Simulation summary

| Compound | Symmetry | System | Theory | Remark | net magnetization [μ_B/atom] |
|---|---|---|---|---|---|
| KIn$_2$NpI$_6$ | R3 | - | r²SCAN+rVV10 | - | 0.40 |
| Sr2EuSbBr3 | P4/mmm | - | r²SCAN+rVV10 | - | 0.00 |
| PdNi$_2$Al | P4/mmm | - | r²SCAN | - | 0.21 |
| Zn$_7$Al$_2$Sn$_2$GeTe$_8$ | P$\bar{4}$m2 | - | r²SCAN+rVV10 | - | 0.00 |
| UCu$_2$P$_2$ | P$\bar{3}$m1 | (10$\bar{1}$0) plane strained biaxially by +0.75% | HSE06 | - | 0.40 |
| Li$_2$Mg(CO$_3$)$_2$ | R$\bar{3}$ | - | r²SCAN | - | 0.00 |
| NbFeGe | P$\bar{6}$2m | - | r²SCAN | - | 0.00 |
| Mg$_3$P$_2$ (magnesium phosphide) | P4$_2$/nmc | - | r²SCAN+rVV10 | - | 0.00 |
| Al$_2$TiBr$_8$ | Pnnm | - | r²SCAN+U+rVV10 | - | 0.00 |
| ScTi$_3$S$_4$ | P$\bar{6}$m2 | - | r²SCAN | the magnetic order is undecided | 0.12 |
| Ti$_7$WN$_8$ | Fm$\bar{3}$m | - | r²SCAN | - | 0.00 |
| YMo$_2$N$_3$ | I$\bar{4}$m2 | - | r²SCAN | the magnetic order is undecided | 0.04 |
| LaPdGa$_6$ | P4/mmm | - | r²SCAN | - | 0.00 |
| ZrPtCoAl | F-43m | - | r²SCAN | not the ground state | 0.49 |
| LiNi$_4$O$_5$ | C2/m | - | r²SCAN | the magnetic order is undecided | 0.10 |
| B2 TiCo | Pm-3m | - | OFR2 | - | 0.45 |